Computed values

Cu2VO7As (Cc) by r2SCAN+U => unit cell volume (Z = 4) 574.6 Å³
Ba3Tl2O5Br2 (I4/mmm) by DFT (r2SCAN) => unit cell volume (24 atoms) 506.4 Å³, volume per atom 21.10 Å³
RbAsH2 (Amm2) by DFT (r2SCAN) => unit cell volume (Z = 2) 174.2 Å³
B4NAs3 (Pmm2) by GFN1-xTB (tight binding) => unit cell volume (8 atoms) 89.68 Å³
Mn2Co2B (Ibam) by DFT (r2SCAN) => unit cell volume 215.2 Å³, number of formula units Z 4
Ag6Cu3F14 (silver copper fluoride) (P3) by DFT (r2SCAN) => unit cell volume (23 atoms) 316.9 Å³
Ti2FeN (titanium iron nitride) (R-3m) by optB88-vdW => unit cell volume (hexagonal axes) 140.0 Å³, number of atoms in the cell 12
Mn8Co4Si3Ge (P-43m) by PET-OMat-S (machine-learned potential) => unit cell volume (16 atoms) 181.2 Å³, volume per atom 11.33 Å³
B2 ZnNi by DFT (PBEsol) => unit cell volume 22.89 Å³, number of formula units Z 1
TiMnRhSn intermetallic (F-43m) by hybrid DFT (HSE06) => unit cell volume 233.6 Å³, number of formula units Z 4, volume per atom 14.60 Å³
K3PS4 (Pnma) by DFT (r2SCAN) => unit cell volume 870.4 Å³, number of formula units Z 4, volume per atom 27.20 Å³
C16H12Cd3N2O16 (P-1) by r2SCAN+rVV10 => unit cell volume (Z = 1) 490.5 Å³, volume per atom 10.01 Å³
CoSb2O6 (P-31m) by r2SCAN+U => unit cell volume 104.7 Å³, number of atoms in the cell 9
Si4SOSe6 (Cm) by HSE06+D3 => unit cell volume 676.3 Å³, number of atoms in the cell 24
Sr2AgGa3 (P-6m2) by DFT (PBEsol) => unit cell volume 149.6 Å³, number of atoms in the cell 6
Fe2P-type BaI2 by PBE+D3(BJ) => unit cell volume 368.7 Å³, number of atoms in the cell 9